| Formula | Space group | System | Theory | Remark | Result |
|---|---|---|---|---|---|
| monoclinic Al2 Ge1 Mg1 N4 | Pm | - | HSE06 | - | calculated VBM–CBM gap 3.68 eV |
| orthorhombic S1 Se1 Te1 Zn3 | Imm2 | - | MACE-MPA-0 (machine-learned potential) | - | formation enthalpy -0.63 eV/atom |
| c-In2O3 | - | complex of the fluorine interstitial and a substitutional molybdenum impurity at the indium site | HSE06 | shallow levels aren't counted | most negative thermodynamically stable charge state 0 e |
| Fr2RbTlCl6 | Fm-3m | - | r2SCAN+rVV10 | - | energy above hull (E_hull) 21 meV/atom; density ρ 4.45 g/cm3; ΔHf (incl. SOC) -1.792 eV/atom |
| rhombohedral Gd1 Ni9 Y2 | R-3m | - | r2SCAN | - | shear modulus of elasticity 60 GPa; Young's modulus 158 GPa |
| monoclinic C2 Ge1 Si4 | Cm | substitutional aluminum impurity at the silicon site (site 5 of 8), 1-in-24 replacement | BEEF-vdW | - | N(E) within ~0.4 eV of EF 0.193 states/eV per atom |
| tetragonal Hf1 Ni2 Zn1 | P4/mmm | - | HSEsol | - | Debye temperature ΘD from the average sound velocity 319.9 K |
| rhombohedral Hf | R-3m | - | r2SCAN | - | formation enthalpy 0.04 eV/atom |
| Ag2AlGaS2Te2 | C2 | - | HSE06 | - | formation enthalpy -0.57 eV/atom |
| tetragonal Co1 La2 Mg1 Zn1 | P4/mmm | - | r2SCAN | - | N(EF) 0.84 per eV per atom |
| orthorhombic La1 Se4 Y2 | Cmcm | - | r2SCAN+rVV10 | - | ħω_p (intraband, unscreened) 2.29 eV; minimum Drude plasma frequency over polarization directions 1.44 eV; lowest bulk plasmon energy 16.27 eV; solar absorptivity of the opaque material 74 %; luminous transmittance of a 10 nm thick film 85 %; hyperbolic window width 0.16 eV |
| tetragonal Ag2 Ga1 In1 Se4 | I-4 | calculated at 300 K | r2SCAN+rVV10 | - | κph ∥ a 0.56 W/mK; lattice thermal conductivity κl in the b direction 0.56 W/mK; lattice thermal conductivity along [001] 0.48 W/mK |